When BaCa3Ir (P63/mmc) is calculated with r²SCAN, the states at Fermi level with spin-orbit coupling is 0.55 per eV per atom.
When NbPdGe (Pnma) is calculated with r²SCAN (remark: metallic, and in good metals electrons carry most of the heat), the bulk over shear modulus is 2.86, the longitudinal sound speed is 5.39 km/s, the transverse sound speed is 2.63 km/s, the mean sound speed is 2.96 km/s, the Debye temperature is 351 K and the minimum lattice thermal conductivity is 0.94 W/(m K).
We ran r2SCAN and r2SCAN+rVV10 on CuGaTeSe (I2_12_12_1) and found that its static dielectric constant is 12.9.
When Ni3RhCu2 (C2/c) is calculated with r²SCAN, the magnetisation is 0.40 T and the spin polarisation at Fermi level is -62 %.